With PBEsol, we obtain for TaZrC2 (space group P-6m2) an enthalpy of formation of -0.21 eV atom⁻¹.